K3CeY2Se6 in C2/m was studied in r2SCAN+rVV10, where its energy above hull (E_hull) equals 4 meV atom⁻¹, its crystal binding energy relative to isolated atoms equals 4.71 eV atom⁻¹ and its mass density equals 4.28 g/cm^3.